Calculated properties

NbV<sub>2</sub>Ga<sub>2</sub> (space group P4/mbm, tetragonal) | DFT (r2SCAN) | V<sub>zz</sub> at the Nb nucleus: 1.69 ×10²¹ V/m² | EFG asymmetry parameter η at the Nb site: 0.52 | magnitude of e²qQ/h at the Nb site: 13.0 MHz | highest NQR transition frequency for Nb: 2.13 MHz | V<sub>zz</sub> at the V nucleus: -2.15 ×10²¹ V/m² | EFG asymmetry parameter η at the V site: 0.91